Calculated properties

Q: What does r²SCAN give for Li2BaSi (#59)?
A: The colour CIELAB (L*) is 72, the colour CIELAB (a*) is -1, the colour CIELAB (b*) is -2 and the colour CIELAB (C*) is 2.

Task: estimate the r²SCAN result for CoCrN2 (#122).
Answer: colour CIELAB (L*) 71, colour CIELAB (a*) 0.00, colour CIELAB (b*) 1 and colour CIELAB (C*) 1

Task: estimate the r²SCAN result for Pd7CuAg4 (P-3m1).
Answer: colour CIELAB (L*) 82, colour CIELAB (a*) 2, colour CIELAB (b*) 3 and colour CIELAB (C*) 4

Q: What does r²SCAN give for Ba2MgAg4Ge3 (#115)?
A: The colour CIELAB (L*) is 77, the colour CIELAB (a*) is 1, the colour CIELAB (b*) is 10 and the colour CIELAB (C*) is 10.

Q: What does r²SCAN give for LaNiGa2 (R-3m)?
A: The colour CIELAB (L*) is 74, the colour CIELAB (a*) is 3, the colour CIELAB (b*) is 1 and the colour CIELAB (C*) is 3.

Q: What does r²SCAN give for LuFe2 (P63/mmc)?
A: The colour CIELAB (L*) is 79, the colour CIELAB (a*) is -1, the colour CIELAB (b*) is 2 and the colour CIELAB (C*) is 2.

Task: estimate the r²SCAN result for ScTaNb2C4 (#10).
Answer: colour CIELAB (L*) 66, colour CIELAB (a*) -1, colour CIELAB (b*) -7 and colour CIELAB (C*) 7

Q: What does r²SCAN give for CaMgRh (#74)?
A: The colour CIELAB (L*) is 78, the colour CIELAB (a*) is 0.00, the colour CIELAB (b*) is 2 and the colour CIELAB (C*) is 3.

Q: What does r²SCAN give for La2RhSn3 (#8)?
A: The colour CIELAB (L*) is 77, the colour CIELAB (a*) is 3, the colour CIELAB (b*) is 2 and the colour CIELAB (C*) is 3.

Task: estimate the r²SCAN result for BaPd4Bi2 (#140).
Answer: colour CIELAB (L*) 71, colour CIELAB (a*) 3, colour CIELAB (b*) -1 and colour CIELAB (C*) 3

Q: What does r²SCAN give for La2Ir3CuGe4 (#115)?
A: The colour CIELAB (L*) is 74, the colour CIELAB (a*) is 3, the colour CIELAB (b*) is 9 and the colour CIELAB (C*) is 10.

Q: What does r2SCAN+rVV10 give for PbTe3 (#139)?
A: The colour CIELAB (L*) is 89, the colour CIELAB (a*) is -3, the colour CIELAB (b*) is -4 and the colour CIELAB (C*) is 4.